According to r2SCAN, monoclinic magnesium hafnium molybdenum nitride (MgHf₄MoN₆) in C2/m, no. 12 has a cell volume V of 267.1 Å³ and a number of atoms in the cell of 24.
At the MACE-MPA-0 (machine-learned potential) level, MgCrO2 in P4/mmm (remark: not the ground state) shows a volume of the conventional unit cell (4 atoms) of 46.18 Å³.